strontium aluminum niobate (Fm-3m, no. 225), biaxially strained by +0.5% in the (110) plane / DFT-PBEsol / lowest optical phonon at the zone centre (negative if imaginary) -51.30 cm⁻¹ / mean electronic relative permittivity 4.639 / long-wavelength refractive index (mean over directions) 2.154
TiCu3S4 (P-43m, no. 215) / DFT-PBEsol / lowest optical phonon at the zone centre (negative if imaginary) 84.48 cm⁻¹ / electron-phonon coupling constant λ 0.536 / electrons' mean free path at 300 K 1.741 nm
ordered In0.5Ga0.5Bi (Pmm2, no. 25) / PET-MAD-S 1.6 (machine-learned potential) / lowest optical phonon at the zone centre (negative if imaginary) 24.85 cm⁻¹
SBr (Aea2, no. 41), P = 2 GPa / PET-OMat-S+D3(BJ) (machine-learned potential) / lowest optical phonon at the zone centre (negative if imaginary) 33.69 cm⁻¹
CsCl-type PdAl, +2.4% biaxial strain in (001), no Poisson relaxation / hybrid DFT (HSE06) / lowest optical phonon at the zone centre (negative if imaginary) 198.5 cm⁻¹
magnesium oxide (I4/m, no. 87) / DFT (r2SCAN) / lowest optical phonon at the zone centre (negative if imaginary) 120.5 cm⁻¹ / mean electronic relative permittivity 2.536 / long-wavelength refractive index (mean over directions) 1.593 / birefringence (extraordinary less ordinary index) 0.010 [experimental value: MgO (Fm-3m): electronic permittivity 3 (from n squared); MgO (periclase, Fm-3m): refractive index 1.74 (visible light)]
BaSrHgPb (F-43m, no. 216) / BEEF-vdW / lowest optical phonon at the zone centre (negative if imaginary) 42.68 cm⁻¹
NaICl2 (C2/c), +2% biaxial strain in the (001) plane / DFT-PBEsol / lowest optical phonon at the zone centre (negative if imaginary) 27.83 cm⁻¹